First-principles data

CH3KN2O [No. 61]
functional: r²SCAN+rVV10
avg. Bader charge (K): 0.87 e
avg. Bader charge (C): 1.85 e
avg. Bader charge (O): -1.33 e
avg. Bader charge (N): -1.32 e
avg. Bader charge (H): 0.42 e

BePZr2 [No. 11]
functional: r2SCAN
avg. Bader charge (Zr): 1.22 e
avg. Bader charge (Be): -0.01 e
avg. Bader charge (P): -2.43 e

CsF5PdZn [No. 74]
functional: r2SCAN
avg. Bader charge (Cs): 0.94 e
avg. Bader charge (Zn): 1.53 e
avg. Bader charge (Pd): 1.10 e
avg. Bader charge (F): -0.71 e

Mg2AgGa [P4/mmm]
functional: r2SCAN
avg. Bader charge (Mg): 1.56 e
avg. Bader charge (Ag): -1.60 e
avg. Bader charge (Ga): -1.51 e

AuI3 (gold triiodide) [No. 2]
functional: r²SCAN+rVV10
avg. Bader charge (Au): 0.14 e
avg. Bader charge (I): -0.05 e

CsP2S7V [No. 5]
functional: r2SCAN
avg. Bader charge (Cs): 0.87 e
avg. Bader charge (V): 1.55 e
avg. Bader charge (P): 1.58 e
avg. Bader charge (S): -0.80 e

C7H7BrN2O [No. 2]
functional: r²SCAN+rVV10
avg. Bader charge (C): 0.47 e
avg. Bader charge (H): 0.19 e
avg. Bader charge (O): -1.22 e
avg. Bader charge (N): -1.34 e
avg. Bader charge (Br): -0.73 e

La2MoO5 [No. 87]
functional: r²SCAN+U
avg. Bader charge (La): 2.20 e
avg. Bader charge (Mo): 1.99 e
avg. Bader charge (O): -1.28 e

BiBrCdSe2 [No. 62]
functional: r²SCAN+rVV10
avg. Bader charge (Bi): 1.17 e
avg. Bader charge (Cd): 0.96 e
avg. Bader charge (Se): -0.76 e
avg. Bader charge (Br): -0.61 e

Ba3Co2Cu6O24Sr5 [No. 8]
functional: r2SCAN
avg. Bader charge (Ba): 1.59 e
avg. Bader charge (Sr): 1.64 e
avg. Bader charge (Cu): 1.39 e
avg. Bader charge (Co): 1.75 e
avg. Bader charge (O): -1.03 e

RuY10Zn3 [No. 194]
functional: r2SCAN
avg. Bader charge (Ru): -3.03 e
avg. Bader charge (Zn): -1.90 e

SrRh3BAs [Cmcm]
functional: r2SCAN
avg. Bader charge (Sr): 1.38 e
avg. Bader charge (Rh): -0.43 e
avg. Bader charge (B): 0.13 e
avg. Bader charge (As): -0.23 e

Ba3MoO9Rh2 [No. 194]
functional: r2SCAN
avg. Bader charge (Ba): 1.62 e
avg. Bader charge (Rh): 1.36 e
avg. Bader charge (Mo): 2.75 e
avg. Bader charge (O): -1.15 e

Cr3Na3Se8Ti [No. 166]
functional: r2SCAN
avg. Bader charge (Na): 0.86 e
avg. Bader charge (Cr): 1.29 e
avg. Bader charge (Ti): 1.79 e
avg. Bader charge (Se): -1.03 e

CuNi4Sc5 [No. 123]
functional: r2SCAN
avg. Bader charge (Sc): 1.49 e
avg. Bader charge (Ni): -1.51 e
avg. Bader charge (Cu): -1.37 e

HoPdBi [F-43m]
functional: r2SCAN
avg. Bader charge (Ho): 1.63 e
avg. Bader charge (Pd): -1.07 e
avg. Bader charge (Bi): -0.57 e

CaGe3Rh [No. 65]
functional: r2SCAN
avg. Bader charge (Ca): 1.42 e
avg. Bader charge (Rh): -0.94 e
avg. Bader charge (Ge): -0.16 e

C6H13NO4 [P2/c]
functional: r²SCAN+rVV10
avg. Bader charge (C): 0.73 e
avg. Bader charge (H): 0.13 e
avg. Bader charge (O): -1.26 e
avg. Bader charge (N): -1.06 e

C11H19N3O6 [No. 2]
functional: r²SCAN+rVV10
avg. Bader charge (C): 0.52 e
avg. Bader charge (H): 0.29 e
avg. Bader charge (O): -1.27 e
avg. Bader charge (N): -1.20 e

SrTaO3 [Pnma]
functional: r2SCAN
avg. Bader charge (Sr): 1.62 e
avg. Bader charge (Ta): 2.59 e
avg. Bader charge (O): -1.40 e

NbZnGa2 [I-4m2]
functional: r2SCAN
avg. Bader charge (Nb): 0.77 e
avg. Bader charge (Zn): -0.14 e
avg. Bader charge (Ga): -0.32 e

Sc5Ni2Al4 [Pbam]
functional: r2SCAN
avg. Bader charge (Sc): 1.40 e
avg. Bader charge (Ni): -1.85 e
avg. Bader charge (Al): -0.83 e

CuMnTi2 [No. 123]
functional: r2SCAN
avg. Bader charge (Ti): 1.11 e
avg. Bader charge (Mn): -1.01 e
avg. Bader charge (Cu): -1.22 e

As2I3SbSr6 [No. 12]
functional: r²SCAN+rVV10
avg. Bader charge (Sr): 1.44 e
avg. Bader charge (Sb): -1.99 e
avg. Bader charge (As): -2.03 e
avg. Bader charge (I): -0.87 e